First-principles data

| crystal | symmetry | theory | result |
|---|---|---|---|
| dicopper tin trisulfide | Cc | GGA-PBEsol | unit cell volume 469.4 Å³; number of formula units Z 4 |
| kesterite copper cadmium germanium selenide | - | r2SCANh | volume of the unit cell (16 atoms) 369.7 Å³ |
| pyrite-type ZnSe2 | Pa-3 | PET-MAD-S 1.6 (machine-learned potential) | conventional cell volume (12 atoms) 250.0 Å³ |
| CdAg₂GeTe₃Se | Cm | r2SCAN+rVV10 | cell volume V (16 atoms) 482.2 Å³; volume per atom 30.14 Å³ |